| Crystal | Space group | Theory | Computed bandgap energy [eV] |
|---|---|---|---|
| ZnGaBi | F-43m | DFT (r2SCAN) | 0.0 |